Calculated properties

Task: estimate the r²SCAN result for La₄N₂S₃ (Pnnm).
Answer: mean Bader charge on lanthanum atoms 1.87 e, mean Bader charge on nitrogen atoms -1.70 e and mean Bader charge on sulfur atoms -1.37 e

Task: estimate the r²SCAN result for AuAgY₃ (Cmcm).
Answer: logarithmic volume derivative of the magnetic moment -0.38 and B 68.2 GPa

Task: estimate the HSE06 result for VCaO₂H (P4/mmm).
Answer: enthalpy of formation -2.28 eV/atom

Task: estimate the r²SCAN result for SnPdSr (P6̄2m).
Answer: interband imaginary permittivity ε″ at 3 eV 9.8 and interband imaginary permittivity ε″ at 5 eV 6.3

Task: estimate the PBEsol result for SnIrRuMg (F4̄3m).
Answer: V/N 15.4 A^3/atom

Q: What does r²SCAN give for Fe₂Si(112̄0) surface (P3̄m1) (terminated by Fe₂Si over Fe₂Si)?
A: The vacuum work function is 4.76 eV.

Q: What does r²SCAN give for ordered LaIr₂Sn₀.₅Ge₁.₅ (P4̄m2)?
A: The lanthanum 5d density of states at the Fermi energy per eV per lanthanum atom is 0.55, the lanthanum 4f density of states at the Fermi energy per eV per lanthanum atom is 0.075, the iridium 5d density of states at the Fermi energy per eV per iridium atom is 0.41, the tin 5s density of states at the Fermi energy per eV per tin atom is 0.032, the tin 5p density of states at the Fermi energy per eV per tin atom is 0.39 and the germanium 4s density of states at the Fermi energy per eV per germanium atom is 0.042.

Q: What does HSE06 give for RuCoLaSrO₆ (Pc)?
A: The calculated band gap is 2.21 eV.